Simulation summary

Task: estimate the r2SCAN+rVV10 with HSE06 band edges result for monolayer GeSe on AuAl2(111) (remark: the sheet didn't stay whole; this method failed a lab check: a barrier's change between two contacts, against spectra).
Answer: electron barrier 0.923 eV and hole barrier 0.947 eV

Task: estimate the r2SCAN+rVV10 with HSE06 band edges result for Fd-3m ZrW2(111) on Fddd Ag2SeO4(001) (remark: this method failed a lab check: a barrier's change between two metals on one substrate).
Answer: electron barrier 0.35 eV and hole barrier 1.68 eV

Task: estimate the r2SCAN with HSE06 band edges result for the Yb3Si5–H-terminated diamond(110) interface (remark: this method failed its lab check).
Answer: electron barrier 3.91 eV and hole barrier 1.38 eV

Task: estimate the r2SCAN+rVV10 with HSE06 band edges result for a Hf3Te2(001)/BaF2(111) stack (remark: this method failed a lab check: a barrier's change between two metals on one substrate).
Answer: electron barrier 3.99 eV and hole barrier 4.85 eV

Task: estimate the r2SCAN with hybrid band edges result for amorphous Al0.8Sc0.2O1.5 on monolayer WSe2 (remark: a learned potential made the glass; this method failed its lab check).
Answer: electron barrier 1.637 eV and hole barrier 3.582 eV

Q: What does r2SCAN with HSE06 band edges give for the NiGa–AlP(110) interface (remark: this method failed a lab check: a barrier's change between two contacts on one III–V crystal; this method failed a lab check: a barrier's change between two nitrides or other such compounds on Si or Ge)?
A: The electron barrier is 0.705 eV and the hole barrier is 1.55 eV.

Task: estimate the r2SCAN+rVV10 with HSE06 band edges result for a Ga(100)/BeSiN2(010) stack (remark: this method failed a lab check: a barrier's change between two metals on one substrate).
Answer: electron barrier 2.90 eV and hole barrier 3.60 eV

Q: What does r2SCAN+rVV10 with HSE06 band edges give for Ru(0001) on MoO3(100) (molybdite structure)?
A: The electron barrier is 0.40 eV.

Q: What does r2SCAN with hybrid band edges give for the 4H-SiC/amorphous Si0.7La0.3O1.85 interface (remark: a learned potential made the glass; this method failed a lab check: barrier for electrons)?
A: The electron barrier is 2.273 eV.

Q: What does r2SCAN+rVV10 with HSE06 band edges give for Fm-3m YSb(100) on Fm-3m ZrO2(111) (remark: this method failed a lab check: a barrier's change between two metals on one substrate)?
A: The electron barrier is 0.795 eV and the hole barrier is 4.20 eV.

Task: estimate the r2SCAN+rVV10 with HSE06 band edges result for a FePt(001)/monoclinic Ga2O3(100) stack (remark: this method failed a lab check: a barrier's change between two metals on one substrate).
Answer: electron barrier 0.0346 eV and hole barrier 4.13 eV

Q: What does r2SCAN with hybrid band edges, after melting in r2SCAN give for the InGaAs2/amorphous Hf0.6Zr0.4O2 interface (remark: this method failed its lab check)?
A: The electron barrier is 2.59 eV and the hole barrier is 2.687 eV.